Computed values

crystal & space group & theory & result \\
\hline
cubic Cu$_2$NiPb & Fm$\bar{3}$m, cubic & SevenNet-l3i5 (machine-learned potential) & cell volume 239.5 Å³; number of formula units Z 4 \\
tetragonal Hf$_3$Ta$_5$V$_4$ & I4mm, tetragonal & r²SCAN & volume of the unit cell (24 atoms) 421.1 Å³ \\
rhombohedral Be$_2$Zn$_3$S$_4$Te & R3m, rhombohedral & PET-OMAD-S (machine-learned potential) & unit cell volume (hexagonal axes, 30 atoms) 563.2 Å³ \\
tetragonal MgNi$_2$Ge$_2$ & I4/mmm, tetragonal & GGA-PBE & cell volume 156.6 Å³; number of atoms in the cell 10 \\
K3HF2 & P-3m1 & PET-MAD-S 1.6 (machine-learned potential) & volume of the conventional unit cell (6 atoms) 118.6 Å³ \\
trigonal CaMgBe$_4$P$_4$ & P$\bar{3}$m1, trigonal & r²SCAN & unit-cell volume (Z = 1) 151.3 Å³ \\
antifluorite Mg$_2$Pb & - & GGA-PBEsol & unit-cell volume (12 atoms) 323.9 Å³ \\
cubic BaSrZrTiO$_6$ & F$\bar{4}$3m, cubic & PBEsol+U & unit cell volume (40 atoms) 534.5 Å³ \\
rhombohedral Ba$_3$N$_2$ & R$\bar{3}$c, rhombohedral & CAM-B3LYP & cell volume (hexagonal axes, Z = 6) 813.2 Å³ \\
Ho3Co2Al5 & P4/mbm & r²SCAN & cell volume 363.0 Å³; number of atoms in the cell 20; volume per atom 18.15 Å³ \\
ScTlGeCl6 & P312 & r²SCAN & conventional cell volume (Z = 1) 272.1 Å³ \\
monoclinic CdHgZnTe$_3$ & Cm, monoclinic & MACE-MPA-0+D3(BJ) (machine-learned potential) & cell volume (12 atoms) 393.9 Å³ \\
triclinic Tl$_4$HfSe$_4$ & P$\bar{1}$, triclinic & r²SCAN+rVV10 & unit-cell volume 1290 Å³; number of formula units Z 5 \\
monoclinic Hg$_2$BF$_4$ & Cm, monoclinic & r²SCAN+rVV10 & unit cell volume 255.2 Å³; number of atoms in the cell 14; volume per atom 18.23 Å³ \\
tetragonal Fe$_7$Al & I4/mmm, tetragonal & r²SCAN & volume of the unit cell 189.8 Å³; number of formula units Z 2 \\
orthorhombic TiSbO$_2$ & Cmc2$_1$, orthorhombic & r²SCAN+U+rVV10 & unit cell volume 2437 Å³; number of atoms in the cell 160; volume per atom 15.23 Å³ \\